DFT results

| formula | symmetry | case | functional | remark | result |
|---|---|---|---|---|---|
| rhombohedral Nd4Ge3S12 | #161 | - | r2SCAN | - | field gradient Vzz (Ge) 4.88 ×10²¹ V/m²; field gradient's asymmetry (Ge) 0.72; quadrupole coupling size (Ge) 23.1 MHz; highest NQR line (Ge) 3.69 MHz |
| orthorhombic GaVO4 (gallium vanadate) | #63 | -1.5% uniaxial strain along [100] | HSE06+BSE | - | binding energy of the lowest direct exciton 1.104 eV; energy of the lowest bright exciton 3.984 eV; refractive index at 589 nm with excitons 2.149 |
| hexagonal Y8Co | #189 | - | r2SCAN | - | resistivity times mean free path along worst axis 113 ×10⁻¹⁶ Ω m² |
| trigonal Cr3SBr4Cl3 | #156 | - | r²SCAN+U+rVV10 | - | field gradient Vzz (Cr) -0.86 ×10²¹ V/m²; field gradient's asymmetry (Cr) 0.06; quadrupole coupling size (Cr) 3.12 MHz; highest NQR line (Cr) 1.56 MHz; field gradient Vzz (S) -3.91 ×10²¹ V/m²; field gradient's asymmetry (S) 0.00 |
| ScCu6Ga4 | P-6m2 | - | r2SCAN | - | interband ε2 (0.5 eV) 106; interband ε2 (0.75 eV) 53; interband ε2 (1 eV) 30; interband ε2 (1.25 eV) 32; interband ε2 (1.5 eV) 23; interband ε2 (2 eV) 21 |
| InSn3C3N | Pm | - | r2SCAN | - | electron effective mass 0.08 m_e |
| rhombohedral InSb2Te4 | #166 | - | optB86b-vdW | - | calculated band gap 0.0 eV |
| cubic K2FeIrO6 | #225 | - | r²SCAN+U | - | volume 12 Å³/atom |
| trigonal InAl5As3Sb3 | #156 | substitutional sulfur on the antimony site (site 3 of 3), 1 in 9 | PET-OMat-S+D3(BJ) (machine-learned potential) | - | substitution energy -1.1 eV |
| monoclinic CuNb3O8 | #14 | niobium interstitial | r²SCAN with HSE06 band edges | - | unpaired electrons (charge +1) 0.00; unpaired electrons (charge 0) 1; unpaired electrons (charge -1) 0.00 |
| monoclinic DyIrF7 | #4 | - | r2SCAN | - | Curie temperature without 4f moments 4.7 K; mean field temperature without 4f moments 8.1 K; Curie Weiss temperature without 4f moments 8.1 K; magnon bandwidth 9.4 meV; spin wave stiffness 11 meV Å²; exchange stiffness 0.03 pJ/m |
| hexagonal Ti2GaN | #194 | - | HISS | - | density of states within about 0.2 eV of the Fermi level 0.313 states/eV per atom |
| I4/mmm Bi2O2Te(112) covered by C2/c SrGeO3(11-1) | - | - | r²SCAN+rVV10 with HSE06 band edges | - | valence offset (film less substrate) -3.51 eV |
| trigonal Cu2Al3 | #164 | Cu 2p3/2 | HSE06 | - | binding energy from the Fermi level 932.16 eV |
| triclinic C10H16CaCuO10 | #2 | - | HSE06 | - | calculated layer band gap 4.18 eV |
| tetragonal Tb2Pd2Sn | #127 | - | r2SCAN | - | mean Bader charge (Tb) 1.57 e; mean Bader charge (Pd) -1.24 e; mean Bader charge (Sn) -0.65 e |
| tetragonal CaGa5 | #139 | - | r2SCAN | - | unscreened plasma energy of free electrons 5.17 eV; least unscreened plasma energy over polarisations 1.48 eV; lowest plasmon 13.50 eV; sunlight absorbed by an opaque piece 37 %; daylight through a 10 nm film 16 %; width of hyperbolic range 0.53 eV |
| monoclinic SrGa4O7 | #15 | - | r2SCAN | - | lattice thermal conductivity along a at 300 K by the Boltzmann equation in r2SCAN 4.38 W/(m K); lattice thermal conductivity along b at 300 K by the Boltzmann equation in r2SCAN 3.84 W/(m K); lattice thermal conductivity along c at 300 K by the Boltzmann equation in r2SCAN 6.34 W/(m K); free path beyond which half of the heat is carried at 300 K by the Boltzmann equation in r2SCAN 36.0 nm; mean lattice thermal conductivity with one isotope of each element at 300 K by the Boltzmann equation in r2SCAN 4.89 W/(m K); share of the heat-carrying phonons' scattering that is by four-phonon collisions at 300 K by the Boltzmann equation in r2SCAN 12.2 % |
| SrPt4Ga2Al | R-3m | - | r2SCAN | - | mean Bader charge (Sr) 1.43 e; mean Bader charge (Pt) -1.26 e; mean Bader charge (Ga) 0.69 e; mean Bader charge (Al) 2.24 e |
| rhombohedral NaSmS2 | #166 | at 300 K | r2SCAN | - | lattice thermal conductivity within one 100 nm grain (a) 3.5 W/(m K); lattice thermal conductivity within one 100 nm grain (b) 3.5 W/(m K); lattice thermal conductivity within one 100 nm grain (c) 1.0 W/(m K) |
| tetragonal Sc2HfRu3 | #123 | - | r2SCAN | - | mean Bader charge (Sc) 1.49 e; mean Bader charge (Hf) 1.53 e; mean Bader charge (Ru) -1.51 e |
| orthorhombic La3Ru4Si12 | #64 | - | r2SCAN | - | mean Bader charge (La) 1.50 e; mean Bader charge (Ru) -0.87 e; mean Bader charge (Si) -0.08 e |
| cubic PdBe2 | #227 | - | PBEsol | - | formation energy -0.4 eV/atom |
| ZrTiRh | Imma | - | r2SCAN | - | nearest neighbours (Ti–Rh) 2.61 Å; nearest neighbours (Zr–Rh) 2.92 Å |
| Bi2TeO6 | P212121 | - | r2SCAN | - | shear modulus 17 GPa; Young's modulus 47 GPa |
| Ti2In | I4/mmm | - | r2SCAN | - | states at the Fermi level per eV per atom of its element (Ti 3d) 0.80; states at the Fermi level per eV per atom of its element (In 5s) 0.006; states at the Fermi level per eV per atom of its element (In 5p) 0.22 |
| rhombohedral PdZrF6 | #148 | - | r2SCAN | - | mean on site force constant (Pd) 224 N/m; mean on site force constant (Zr) 449 N/m; mean on site force constant (F) 119 N/m |
| amorphous InGaZnO4 | - | Os on In's site, mean over sites, Fermi level at the valence band's top, against hcp Os and tetragonal In | r2SCAN | the same calculation in HSE06 failed its lab check; a learned potential made the glass | formation energy (charge +3) -0.08 eV; formation energy (charge +2) 0.23 eV; formation energy (charge +1) 1.59 eV; formation energy (charge 0) 3.82 eV; formation energy (charge -1) 6.50 eV |
| amorphous Si84Sr16 oxide | - | - | r²SCAN+rVV10 | a learned potential made the glass; this method failed its lab check; its conductivities tend to be low | Allen-Feldman thermal conductivity (100 K) 0.379 W/(m K); Allen-Feldman thermal conductivity (150 K) 0.519 W/(m K); Allen-Feldman thermal conductivity (200 K) 0.618 W/(m K); Allen-Feldman thermal conductivity (250 K) 0.690 W/(m K); Allen-Feldman thermal conductivity (400 K) 0.823 W/(m K); Allen-Feldman thermal conductivity (500 K) 0.872 W/(m K) |
| tetragonal CoPt5Ni2 | #139 | - | PET-OMat-S (machine-learned potential) | - | formation energy -0.1 eV/atom |
| tetragonal VFePt2 | #123 | - | LDA | doubtful | magnetic moment 0.2 μB/atom |
| orthorhombic VSnSb | #70 | - | r2SCAN | - | nearest neighbours (V–V) 2.72 Å; nearest neighbours (V–Sn) 2.84 Å; nearest neighbours (V–Sb) 2.85 Å |